Calculated properties

Crystal  Symmetry  Theory  Result
Sc3Fe2Si4  C2/m  r2SCAN  mean Bader atomic volume of scandium 10.9 Å3; mean Bader atomic volume of iron 14.8 Å3; mean Bader atomic volume of silicon 19.8 Å3
GaRhZr2  P21/m, No. 11  r2SCAN  mean Bader atomic volume of zirconium 15.1 Å3; mean Bader atomic volume of rhodium 24.4 Å3; mean Bader atomic volume of gallium 21.1 Å3